DFT results

According to DFT-r2SCAN, PdCu4Zn2 (C2/m) has a conventional cell volume of 175.3 Å³ and a number of formula units Z of 2.
According to DFT-r2SCAN, La2ScAu2 (#127) has a unit cell volume of 269.9 Å³ and a number of atoms in the cell of 10.
At the OFR2 level, Ti2Re (P-3m1) shows a unit cell volume of 46.19 Å³, a number of formula units Z of 1 and a volume per atom of 15.40 Å³.
At the SevenNet-0 (machine-learned potential) level, hexagonal LaCl3 shows a conventional cell volume (Z = 2) of 218.9 Å³.
According to DFT-PBEsol, Pb3HfTi2O9 (#6) has a unit-cell volume of 194.9 Å³ and a number of formula units Z of 1.
At the PET-OMat-S (machine-learned potential) level, In3Ga5P8 (#156) shows a unit cell volume of 367.1 Å³ and a number of formula units Z of 1.
According to DFT-r2SCAN, CrTi2NbN4 (R3m) has a unit-cell volume (hexagonal axes) of 232.9 Å³ and a number of atoms in the cell of 24.
According to GFN1-xTB (tight binding), ordered Zr0.75Ti0.25Se2 (#65) has a unit cell volume (24 atoms) of 585.0 Å³.
At the DFT-r2SCAN level, Tl2GeO3 (#62) shows a unit-cell volume of 451.2 Å³, a number of formula units Z of 4 and a volume per atom of 18.80 Å³.
At the DFT-r2SCAN level, WZrC2 (P-6) shows a cell volume V (12 atoms) of 146.6 Å³ and a volume per atom of 12.22 Å³.
According to DFT-r2SCAN, Y3PdCd2 (#123) has a conventional cell volume (6 atoms) of 146.5 Å³ and a volume per atom of 24.42 Å³.
At the DFT-r2SCAN level, CuPdO2 (#53) shows a unit-cell volume of 92.48 Å³ and a number of formula units Z of 2.
At the r2SCAN+rVV10 level, CmI3 (R-3) shows a unit cell volume (hexagonal axes) of 1053 Å³ and a number of atoms in the cell of 24.
According to DFT-HSE06, Ca2HfO4 (#55) has a unit cell volume (Z = 2) of 184.1 Å³.
According to DFT-PBE, PtS (#194) has a cell volume V of 67.40 Å³, a number of formula units Z of 2 and a volume per atom of 16.85 Å³.
At the SevenNet-0 (machine-learned potential) level, LaNd2SnO (#123) shows a unit-cell volume (5 atoms) of 125.1 Å³.
At the DFT-HSE06 level, Cs2TeCl2Br4 (I4/mmm) shows a unit cell volume of 678.2 Å³ and a number of atoms in the cell of 18.
According to DFT-r2SCAN, Mg2Ti18Al4C15 (C2/m) has a conventional cell volume (78 atoms) of 937.6 Å³.
At the r2SCAN+rVV10 level, Na3AsSe3 (P213) shows a unit cell volume (Z = 4) of 684.6 Å³.
At the RPBE level, USi2 (#141) shows a conventional cell volume of 221.8 Å³ and a number of atoms in the cell of 12.
At the r2SCAN+rVV10 level, InV3O6 (C2/m) shows a unit cell volume of 279.6 Å³ and a number of atoms in the cell of 20.
According to DFT (LDA), ScZr4TiSi4 (#83) has a unit cell volume of 174.2 Å³ and a number of formula units Z of 1.
According to DFT-r2SCAN, SrZn2 (#194) has a unit-cell volume (Z = 4) of 266.8 Å³.
According to DFT-r2SCAN, SrSi7N10 (#7) has a cell volume V of 424.4 Å³, a number of formula units Z of 2 and a volume per atom of 11.79 Å³.
At the DFT-HSE06 level, Sr3SnSeS3 (#8) shows a conventional cell volume (Z = 2) of 450.7 Å³.
At the DFT-r2SCAN level, CaY2BeO5 (#62) shows a cell volume of 401.4 Å³ and a number of formula units Z of 4.
At the DFT-r2SCAN level, NaTlCu12Al16Th2O48 (#65) shows a unit cell volume of 1458 Å³, a number of atoms in the cell of 160 and a volume per atom of 9.110 Å³.
At the DFT-r2SCAN level, BeCu2SiTe4 (#82) shows a volume of the unit cell (Z = 2) of 400.6 Å³.
At the DFT (LDA) level, KSeO2H (#11) shows a unit cell volume of 150.3 Å³, a number of atoms in the cell of 10 and a volume per atom of 15.03 Å³.
According to DFT-r2SCAN, VSO4 (#63) has a volume of the unit cell (24 atoms) of 274.6 Å³.
At the r2SCAN+rVV10 level, CsHI6 (#2) shows a cell volume V (8 atoms) of 363.9 Å³.
At the DFT-r2SCAN level, RbIF2 (#194) shows a conventional cell volume of 230.4 Å³ and a number of formula units Z of 2.